DFT results

r2SCAN0 predicts that LiBF4 (space group I41/a) has a magnetic moment per formula unit of 0.00 μB.

DFT-PBE predicts that MnS3 (space group Pnma) has a magnetic moment per formula unit of 1.0 μB.

DFT (r2SCAN) gives NiTiO3 (space group R3c) a magnetic moment per formula unit of 0.00 μB.

DFT-PBE predicts that NbTiO4 (space group I-4m2) has a magnetic moment per formula unit of 0.57 μB.

DFT (r2SCAN) gives CrHf2B6 (space group P6/mmm) a magnetic moment per formula unit of 2.2 μB.

DFT (r2SCAN) gives Ag3KF3 (space group C2/m) a magnetic moment per formula unit of 0.00 μB.

optB86b-vdW predicts that Ti2Na2As2O (space group I4/mmm) has a magnetic moment per formula unit of 0.23 μB.

r2SCAN+U gives MnLi12O7 (space group Pnma) a magnetic moment per formula unit of 0.00 μB.

DFT (r2SCAN) predicts that AlHTe (space group I212121) has a magnetic moment per formula unit of 0.00 μB.

DFT (r2SCAN) gives TaNiIrZn (space group F-43m) a magnetic moment per formula unit of 0.00 μB.

r2SCAN+U gives VAl4O7 (space group Cmcm) a magnetic moment per formula unit of 0.00 μB.

DFT (r2SCAN) predicts that KLiHfTe3 (space group Pnma) has a magnetic moment per formula unit of 0.00 μB.

hybrid DFT (HSE06) gives MgLa2FeSe3S3 (space group R3) (remark: another spin order may be lower) a magnetic moment per formula unit of 0.59 μB.

DFT (LDA) gives Cu2AgCo (space group P2/m) (remark: another spin order may be lower) a magnetic moment per formula unit of 1.33 μB.

hybrid DFT (HSE06) gives NiSr3O4 (space group R-3c) (remark: other calculations of this phase find no net moment) a magnetic moment per formula unit of 2.0 μB.

vdW-DF-C09 gives Ag2Au5Mn (space group I4/mmm) (remark: other calculations of this phase find no net moment) a magnetic moment per formula unit of 4.30 μB.